TaBiO4 (Cmmm, no. 65) by SevenNet-l3i5 (machine-learned potential) => unit cell volume (12 atoms) 174.4 Å³, volume per atom 14.53 Å³
Nb2CdTl4O8 (P-4, no. 81) by hybrid DFT (HSE06) => unit cell volume (15 atoms) 373.8 Å³